Task: estimate the r²SCAN result for Cu3Ag (space group C2/m).
Answer: energy above the convex hull 97 meV atom⁻¹, cohesive energy (E_coh) 3.54 eV per atom, electronic density of states at the Fermi level N(EF) 0.28 per eV per atom, bare Sommerfeld coefficient 2.64 mJ/(mol K²) and mass density 9.57 g/cm^3

Task: estimate the r²SCAN result for calcium magnesium nitride (CaMg2N2) (space group P-3m1).
Answer: constant-volume heat capacity at 50 K 7.5 J/(mol K), constant-volume heat capacity at 100 K 32.0 J/(mol K), constant-volume heat capacity at 200 K 75.5 J/(mol K), constant-volume heat capacity at 298 K 97.0 J/(mol K), constant-volume heat capacity at 600 K 116.5 J/(mol K) and constant-volume heat capacity at 1000 K 121.5 J/(mol K)